HfTaMn2 [I41/amd]; PBEsol+DMFT; electronic heat capacity coefficient γ 11.196 mJ/(mol K²)
ZnAu4Ac2Si3 [#115]; r2SCAN; energy above hull 0.0 meV/atom; cohesive energy 4.28 eV/atom; states at Fermi level 0.37 per eV per atom; unenhanced Sommerfeld coefficient 8.6 mJ/(mol K²); density 11.11 g/cm³; formation energy with spin-orbit coupling -0.687 eV/atom
NiAu2Zn [I-4m2]; PBEsol+DMFT; electronic heat capacity coefficient γ 4.860 mJ/(mol K²)
In6PtSr2 [#164]; r2SCAN; energy above hull 90 meV/atom; cohesive energy 3.16 eV/atom; states at Fermi level 0.46 per eV per atom; unenhanced Sommerfeld coefficient 9.81 mJ/(mol K²); density 7.46 g/cm³; formation energy with spin-orbit coupling -0.525 eV/atom
α-Nb2C [#62]; r2SCAN; electron phonon coupling lambda 0.17; three lowest branches share of lambda 20 %; superconducting temperature 0.00 K; superconducting temperature anisotropic 0.00 K; Sommerfeld coefficient with phonon enhancement 1.6 mJ/(K² mol of formula units); states of both spins at Fermi level 0.20 per eV per atom; vs observed: NbC0.5 (alloy, orthorhombic): Sommerfeld coefficient 0.839 mJ/(mol K²)
Zr3RhPt2ZnIn2 [Amm2]; r2SCAN; energy above hull 13 meV/atom; cohesive energy 5.31 eV/atom; states at Fermi level 0.60 per eV per atom; unenhanced Sommerfeld coefficient 12.78 mJ/(mol K²); density 10.54 g/cm³; formation energy with spin-orbit coupling -0.852 eV/atom
LaSc2Cu2Ga2 [R-3m]; r2SCAN; energy above hull 46 meV/atom; cohesive energy 4.11 eV/atom; states at Fermi level 0.34 per eV per atom; unenhanced Sommerfeld coefficient 5.53 mJ/(mol K²); density 5.82 g/cm³
Ti2SnS [R3m]; r2SCAN; energy above hull 109 meV/atom; cohesive energy 4.80 eV/atom; states at Fermi level 0.58 per eV per atom; unenhanced Sommerfeld coefficient 5.48 mJ/(mol K²); density 5.80 g/cm³; formation energy with spin-orbit coupling -0.907 eV/atom
NbRuPt [Cmcm]; r2SCAN; energy above hull 108 meV/atom; cohesive energy 6.60 eV/atom; states at Fermi level 0.89 per eV per atom; unenhanced Sommerfeld coefficient 6.27 mJ/(mol K²); density 13.89 g/cm³; formation energy with spin-orbit coupling -0.457 eV/atom
orthorhombic Ba2SiO4 [Pnma]; r2SCAN, quasi-harmonic to first order, at constant pressure, with the electrons' part, if any; heat capacity at constant pressure at 300 K by r2SCAN 136.5 J/(mol K); vs observed: heat capacity 134.7 J/(mol K) (296.34 K)
RuIr2Cu [P4/mmm]; r2SCAN; energy above hull 69 meV/atom; cohesive energy 6.07 eV/atom; states at Fermi level 0.82 per eV per atom; unenhanced Sommerfeld coefficient 7.68 mJ/(mol K²); density 16.98 g/cm³; formation energy with spin-orbit coupling 0.028 eV/atom
Cr2In [I4/mmm]; PBEsol+DMFT; electronic heat capacity coefficient γ 9.906 mJ/(mol K²)
CrTe2 [#186]; r2SCAN+rVV10; energy above hull 29 meV/atom; cohesive energy 3.27 eV/atom; states at Fermi level 0.44 per eV per atom; unenhanced Sommerfeld coefficient 3.12 mJ/(mol K²); density 6.45 g/cm³; formation energy with spin-orbit coupling -0.357 eV/atom
W6TaNb2 [#12]; PBEsol+DMFT; electronic heat capacity coefficient γ 9.162 mJ/(mol K²)
amorphous Si25O62.5Pb12.5; r2SCAN+rVV10 (remark: a learned potential made the glass); vibrational entropy at 300 K 2.41 k_B per atom; zero-point energy 87.6 meV/atom
PtNiFe6N2 [#225]; PBEsol+DMFT; electronic heat capacity coefficient γ 207.8 mJ/(mol K²)